monoclinic Cu2TiS3 (space group #12) by r2SCAN + SOC (remark: The undoped crystal's own electrons and holes change the coefficient by 10 μV/K or more up to 10¹⁹ per cm³ at 600 K and up to 10²⁰ at 900 K, and the second set's often at heavier doping and lower temperature too. Those values hang on the gap, and on giving electrons and holes the same relaxation time. r2SCAN usually makes a gap too narrow) → undoped Seebeck coefficient (300 K) 178 μV/K
tetragonal Ti4MnPd15 (space group #123) by r2SCAN → site moments (Mn) 4.24 μB
orthorhombic Na3BaSr2Sb3 (space group #38), at T = 300 K by r2SCAN+rVV10 → lattice thermal conductivity 2.2 W/(m K), isotopically pure lattice thermal conductivity 2.2 W/(m K), lattice thermal conductivity in 100 nm grains 1.6 W/(m K), lattice thermal diffusivity 1.8 mm²/s, isochoric heat capacity 1.24 MJ/(m³ K), heat capacity weighted anharmonic linewidth percent of frequency 1.4
hexagonal InNb3S6 (space group #193) by r2SCAN → resistivity times mean free path along worst axis 35.2 ×10⁻¹⁶ Ω m²
a-SiTiOx (Si:Ti = 93:7) by r2SCAN+rVV10 (remark: a learned potential made the glass; the cells have voids; this method failed its lab check; its conductivities tend to be low) → Allen-Feldman thermal conductivity at 300 K 0.922 W/(m K), thermal diffusivity at 300 K 0.569 mm²/s
orthorhombic SrCuVO4(OH) (space group #19) by r2SCAN → gap slope with pressure -68.6 meV/GPa, calculated gap slope with log volume 4.86 eV, calculated least direct gap slope with log volume 4.86 eV, log moment slope with log volume 0.12, hydrostatic bulk modulus 70.8 GPa
tetragonal Zr8C4O (space group #115) by r2SCAN → permittivity at 633 nm (ε1) 1.4, permittivity at 633 nm (ε2) 13
PdTe (space group R3m) by r2SCAN → plasma frequency 3.68 eV, rms Fermi velocity 5.31 ×10⁵ m/s, resistivity times mean free path 21.0 ×10⁻¹⁶ Ω m², lowest plasma frequency 2.55 eV, highest plasma frequency 5.26 eV, resistivity times mean free path along best axis 11.5 ×10⁻¹⁶ Ω m²
cubic CaIn(111) surface (space group #221), Ca termination above In by r2SCAN → work function 2.53 eV
tetragonal PdAu6Sn (space group #139), using the PdAu6Ga cell parameters by PET-OMat-S (machine-learned potential) → shear modulus (Hill average) 18.40 GPa, Young's modulus (Hill average) 53.16 GPa, elastic constant C11 175.6 GPa, elastic constant C12 165.9 GPa, elastic constant C13 149.0 GPa, elastic constant C33 171.5 GPa
4H-SiC (space group #186), silicon–fluorine complex (Si_C–F_i) by r2SCAN → binding energy (positive if they attract) (Si_C(0) + F_i(+1) → Si_C–F_i(+1)) 1.55 eV, binding energy (positive if they attract) (Si_C(0) + F_i(-1) → Si_C–F_i(-1)) 0.26 eV
monoclinic Zr5TaRh6 (space group #12) by r2SCAN → absorption of a small sphere in water (400 to 700 nm) 12 μm²/μm³, absorption of a small sphere in water (700 to 1350 nm) 4.7 μm²/μm³
orthorhombic Ca3Pt2Si2(210) surface (space group #57) by r2SCAN → surface energy 1.04 J/m²
orthorhombic In3P2Sb(110) surface (space group #36), 12.7-Å-thick slab by HISS+SOC (remark: doubtful: it includes the strain energy of another functional's geometry) → surface energy 0.52 J/m²
Ta4GaB (space group P4/mcc) by r2SCAN → density 14.68 g/cm³, energy above competing phases -29 meV/atom, cohesive energy 7.30 eV/atom, states at Fermi level 0.48 per eV per atom
triclinic Ag16In15OsTe24Se8 (space group #1) by r2SCAN+rVV10 → bulk modulus 47 GPa
M-NdNbO4, temperature: 300, grain: 20 by Boltzmann equation in PET-OMat, on a structure that the potential relaxed and DFT didn't → share of the lattice thermal conductivity that is tunnelling between modes at 300 K by the Boltzmann equation in a learned potential 10.73 %, share of the heat-carrying phonons' scattering that is by four-phonon collisions at 300 K by the Boltzmann equation in a learned potential 3.6 %, free path beyond which half of the heat is carried at 300 K by the Boltzmann equation in a learned potential 10.7 nm, lattice thermal conductivity along a at 300 K by the Boltzmann equation in a learned potential 4.13 W/(m K), lattice thermal conductivity along b at 300 K by the Boltzmann equation in a learned potential 4.13 W/(m K), lattice thermal conductivity along c at 300 K by the Boltzmann equation in a learned potential 2.81 W/(m K)
tetragonal TiSb2 (space group #140) by PBEsol+DMFT at 600 K with a fixed double counting, paramagnetic → paramagnet's gap by DMFT 0.0 eV, mass enhancement by DMFT 1.20, electronic heat capacity coefficient γ by DMFT, per formula unit 1.9 mJ/(mol K²), largest instantaneous local moment along one axis by DMFT 1.65 μB, paramagnet's largest lasting local moment along one axis by DMFT 0.10 μB
tetragonal FeBiO4 (space group #109) by SevenNet-0 (machine-learned potential) (remark: without LO-TO splitting) → highest zone-center phonon frequency 623 cm⁻¹
SrMg (100) [Pm-3m] on BeO (10-10) [P6_3mc] by r2SCAN+rVV10 with HSE06 band edges (remark: this method failed a lab check: a barrier's change between two metals on one substrate) → electron barrier 3.77 eV, hole barrier 5.82 eV
monoclinic HfO2 (space group P21/c), Ca on Hf's site next to Ti on Hf's site by r2SCAN → lowest energy found relative to the nearest pair (charge -2, 4.54 Å apart) 0.26 eV
triclinic C9H13Cl2CuN3 (space group #2) by r2SCAN+rVV10 shifted to the HSE06 gap → refractive index at 589 nm (at 34° from b) 1.61, refractive index at 589 nm (at 30° from a) 1.85, refractive index at 589 nm (at 24° from c) 1.93
monoclinic RbPrW2O8 (space group #15) by r2SCAN shifted to the HSE06 gap (remark: 4f levels left out) → onset of direct absorption at 1 per μm 5.40 eV, calculated onset above band gap 0.08 eV, onset of direct absorption at 10 per μm 5.54 eV, direct absorption at 589 nm 0.00 per μm, efficiency of an ideal solar cell 0.5 μm thick by direct absorption 0.0 %
monoclinic Sr8PtSi2O14 (space group #5) by r2SCAN → electron density of states mass 7.0 m_e, effective density of conduction states at 300 K 4.6e+20 per cm³, distance to the next conduction band 0.61 eV, hole mass 5.4 m_e, hole density of states mass 10 m_e, effective density of valence states at 300 K 8.2e+20 per cm³
monoclinic K2BaPb4 (space group #15) by r2SCAN → field gradient Vzz (K) 1.88 ×10²¹ V/m², field gradient's asymmetry (K) 0.56, quadrupole coupling size (K) 2.74 MHz, highest NQR line (K) 1.44 MHz, field gradient Vzz (Ba) -2.90 ×10²¹ V/m²
cubic SrZr3O4F6 (space group #225), at T = 600 K by r2SCAN → median free path (heat carriers) 5.9 nm, median speed (heat carriers) 2.8 km/s, median lifetime (heat carriers) 2.5 ps
Bi2CdGeO6 (space group Pbcn), at 300 K by r2SCAN → lattice thermal conductivity (a) 0.93 W/(m K), lattice thermal conductivity (b) 0.66 W/(m K), lattice thermal conductivity (c) 1.3 W/(m K)
tetragonal Sc2Mn5AlB2 (space group #127) by r2SCAN → states at the Fermi level 0.55 per eV per atom
orthorhombic (NH4)2VF5 (space group #62) by r2SCAN+U+rVV10 → electrons per atom (filled shells, F 2p) 5.7, band centre from the valence band top (filled shells, F 2p) -4.56 eV
orthorhombic LaAu (space group #62) by LAK → volume 29.5 Å³ per atom
AgMgP2O7 (space group C2), at 600 K by r2SCAN → lattice thermal conductivity 1.8 W/(m K), isotopically pure lattice thermal conductivity 1.8 W/(m K), lattice thermal conductivity in 100 nm grains 1.7 W/(m K), lattice thermal diffusivity 0.58 mm²/s, isochoric heat capacity 3.15 MJ/(m³ K), heat capacity weighted anharmonic linewidth percent of frequency 6.3
lisitsynite (KSi2BO6) by r2SCAN → bulk modulus 62 GPa